With r2SCAN, we obtain for Sr₂Pd₄AuSn₃ (space group P-4m2) a plasma frequency ωp of 4.88 eV, an rms Fermi velocity ⟨v_F²⟩^(1/2) of 6.77 ×10⁵ m/s, a ρλ of 14.3 ×10⁻¹⁶ Ω m², a minimum plasma energy ħω_p of 3.57 eV, a highest plasma frequency ωp in any direction of 5.42 eV and a ρλ product along the best axis of 11.5 ×10⁻¹⁶ Ω m². With r2SCAN, we obtain for double perovskite lanthanum magnesium titanate a number of 2p electrons per oxygen atom in filled states of 4.9 and a VBM-referenced center of mass of the occupied O 2p partial DOS of -1.78 eV. Calculations on the point defect Hᵢ in MgCd₄Te₅ (space group R3m) with DD-RSH-CAM yield a (+1/-1) charge transition level above the VBM of 1.32 eV and a (+1/-1) charge transition level below the CBM of 0.91 eV. Calculations on BiAuS₂ (space group Pm) with r²SCAN+rVV10 shifted to the HSE06 gap yield a long-wavelength index of refraction of 3.32, a high-frequency dielectric constant of 11.0, a refractive index at 589 nm of 4.09, a double refraction at long wavelengths of 0.355, a Δn at 589 nm of 0.559 and a photon energy hν at the 1 per micron onset of direct absorption of 1.54 eV. Calculations on B4N3P (space group Cm) (-1% biaxial strain in the (001) plane) with LDA yield a calculated direct band gap of 0.926 eV. Calculations on Mg2Al2S5 (space group P-3m1) with DD-RSH-CAM yield a calculated energy gap of 3.66 eV. With HSE06, we obtain for zinc blende magnesium selenide an a of 5.954 Å. With LDA, we obtain for Y₄Te₃S₄ (space group C2/m) a heat of formation of -1.87 eV per atom. With HSE06, we obtain for Cs₂NaGaP₂ (space group Ibam) a calculated energy gap of 2.16 eV. Calculations on Sr₆HfO₈ (space group Fm-3m) (absolute temperature 600 K) with r2SCAN yield a frequency at 50% cumulative lattice thermal conductivity of 51 1/cm and a frequency at 90% cumulative lattice thermal conductivity of 154 1/cm. With r²SCAN+rVV10, we obtain for C₁₂H₁₂MnN₁₀O₂S₂ (space group P2₁/c) a distance to the convex hull of 224 meV atom⁻¹, an E_coh per atom of 4.85 eV per atom and a crystal density of 1.72 g/cm³. Calculations on Y₈NiZn₂ (space group C2/m) with r2SCAN yield a maximum spin moment within an atomic sphere of 0.60 Bohr magnetons. With HSE06+D3(BJ), we obtain for a sheet of Ga6Te3SeS2 (space group Cm) (1 layer) a calculated energy gap of 2.43 eV. With PET-OMat-S+D3(BJ) (machine-learned potential), we obtain for Mg₃Cd₂ZnTe₆ (space group P3m1) a lowest zone-centre optic mode frequency (negative when imaginary) of 18.10 1/cm, a lattice thermal conductivity at room temperature, averaged over x, y and z of 2.937 W/(m·K), a basal-plane (⊥ c) lattice thermal conductivity at room temperature of 3.281 W/(m·K), a lattice thermal conductivity in the c direction at room temperature of 2.250 W/(m·K) and an average lattice thermal conductivity of the isotopically pure crystal at room temperature of 2.993 W/(m·K). Calculations on Y₄AgBiS₈ (space group R3m) with r²SCAN and r²SCAN+rVV10 yield an ordinary refractive index of 2.426 and a nc of 2.485. With r2SCAN, we obtain for Sr₂YAg₂ (space group P4/mbm) an atomic volume of 31.5 Å3/atom. Calculations on the germanium/InAlP (In content 43.75%) interface, (110) orientation, at the in-plane lattice constant of GaAs with HSE06 + spin-orbit coupling yield a valence band offset of Ge with respect to In₀.₄₃₇₅Al₀.₅₆₂₅P of 1.38 eV and a calculated bandgap of Ge of 0.711 eV. With r²SCAN+rVV10, we obtain for a strontium germanate (10-1)/strontium metasilicate (10-1) junction a work of separation of 1.68 J/m², a minimum interfacial distance of 2.46 Å and an interfacial dipole shift of 0.149 eV. Calculations on BaNdInO₄(100) surface (space group P2₁/c) (outermost layer O, subsurface Ba, from the bulk band edges) with HSE06 (remark: 4f levels left out) yield a surface electron affinity χ of 2.66 eV. With r2SCAN, we obtain for Au₅Al₂ (space group C2/c) an elastic constant C46 of 3.3 GPa. With SG4, we obtain for Au₄Si (space group I-42m) ([110] axis strained uniaxially by -4.5%) (remark: doubtful) an E_strain of 7.110 meV atom⁻¹. With r²SCAN+rVV10, we obtain for Li₂YCl₅ (space group Cmcm) a calculated energy gap of 4.81 eV. Calculations on In₂Sn₃S₇ (space group P2₁/m) with r2SCAN yield a heat of formation of -0.56 eV per atom. With r2SCAN, we obtain for Mg₃ZnO₄ (space group P4/mmm) a thermal pressure slope ∂Pth/∂T along a at room temperature of 5.6 MPa/K, a temperature derivative of thermal pressure in the b direction at room temperature of 5.6 MPa/K and a temperature derivative of thermal pressure in the c direction at room temperature of 5.6 MPa/K. Calculations on a barium telluride (100)/boron(01-12) junction with r²SCAN+rVV10 yield a minimum interfacial distance of 2.32 Å. Calculations on Cu9Ga2Ge (space group P4/mmm) with r2SCAN yield an electric field gradient (EFG) Vzz at gallium nuclei of -0.04 ×10²¹ V/m², an electric field gradient (EFG) Vzz at germanium nuclei of 0.82 ×10²¹ V/m², a (Vxx − Vyy)/Vzz at the Ge site of 0.00, a Ge quadrupolar coupling constant CQ (absolute value) of 3.87 MHz and a frequency of the uppermost Ge NQR line of 0.646 MHz. Calculations on InGaSb₂(112) [zincblende (110)] covered by cadmium tin arsenide (110), fit 2 with r²SCAN+rVV10 (remark: not checked against measurements) yield a valence band offset of CdSnAs₂ with respect to InGaSb₂ of -0.58 eV and a conduction band offset of CdSnAs₂ with respect to InGaSb₂ of -0.44 eV. Calculations on Be2Mg2SeTe3 (space group P-4m2) with vdW-DF3-opt1 yield a lowest zone-centre optic mode frequency (negative when imaginary) of 34.70 1/cm. With r2SCAN, we obtain for ScMg3Ag (space group C2/m) a heat of formation of -0.04 eV per atom. Calculations on Co2B2O5 (space group P-1) with r²SCAN+U yield an average Co Bader charge of 1.45 e, an average B Bader charge of 2.42 e and an average O Bader charge of -1.55 e. With r2SCAN, we obtain for the point defect Ba_Rb in RbKCl₂ (space group Fm-3m) (1 of 8 replaced) an a of 7.774 Å, an avg. dopant–NN distance (8 neighbors) of 3.244 Å and a relative change in volume per atom of 2.296 %. With PBEsol, we obtain for NbW (space group Cmme) an electron-phonon coupling parameter of 0.322 and an electron mean free path at room temperature of 12.15 nm.